First-principles data

compound, space group, theory, total magnetic moment per formula unit [μB]
monoclinic HgMoO₄, C2/c, r2SCAN+D4, 0.00
trigonal GaSbSe, P3m1, r2SCAN+D4, 0.00
monoclinic Sr₅Pd₄, C2/m, r2SCAN meta-GGA, 0.31
tetragonal Cu₂CdGeTe₄, I4̄2m, r2SCAN+rVV10, 0.00